Calculated properties

AuGa2 in Fm-3m / GGA-PBEsol / volume of the conventional unit cell (Z = 4) 228.0 Å³
MgCd2ZnSe4 in Pm, monoclinic / r²SCAN / unit cell volume 213.1 Å³ / number of formula units Z 1
VFe2Sn3 in Cmmm / r²SCAN / cell volume 230.4 Å³ / number of atoms in the cell 12
BaRhF5 in C2/c / r²SCAN / unit cell volume (Z = 4) 507.4 Å³
Y2SbTe in R-3m, rhombohedral / DFT-LDA / cell volume V (hexagonal axes) 332.2 Å³ / number of formula units Z 3
Sr2Au4Ga3Al in P-4m2, tetragonal / r²SCAN / volume of the unit cell 213.2 Å³ / number of atoms in the cell 10
CoTiAl3 in P3m1 / PET-OMat-S (machine-learned potential) / unit-cell volume (Z = 1) 79.40 Å³
BaTi4O9 in Pmmn, orthorhombic / GGA-PBE / volume of the conventional unit cell 357.3 Å³ / number of atoms in the cell 28